Computed values

## AlCr₄ [R-3m]
r2SCAN meta-GGA results
magnetic moment per formula unit: 0.00 μB

## YNi2Ge2 [I4/mmm]
r2SCAN meta-GGA results
magnetic moment per formula unit: 0.00 μB

## Sn3O5Te [P21]
r2SCAN+rVV10 results
magnetic moment per formula unit: 0.00 μB

## La₃N₆Ti₂ [I4/mmm]
r2SCAN meta-GGA results
magnetic moment per formula unit: 0.00 μB

## YTi2O5 [C2/c]
r2SCAN+U results
magnetic moment per formula unit: 0.00 μB

## BaC₃Sc₂Zr₂ [P2₁/m]
GGA-PBEsol results
magnetic moment per formula unit: 0.00 μB

## AlNi₅ [P4/mmm]
MS-B86bl results
remark: another spin order may be lower
magnetic moment per formula unit: 1.88 μB

## CoHO₂ [P2₁/c]
r2SCAN+U+rVV10 results
magnetic moment per formula unit: 0.00 μB